Simulation summary

| Crystal | Space group | Theory | Result |
|---|---|---|---|
| tetragonal AlScTh | I4/mmm | DFT (r2SCAN) | unit-cell volume (Z = 4) 312.4 Å³; volume per atom 26.03 Å³ |
| orthorhombic GaN3Sc2 | Immm | DFT-PBEsol | unit-cell volume 128.1 Å³; number of formula units Z 2; volume per atom 10.67 Å³ |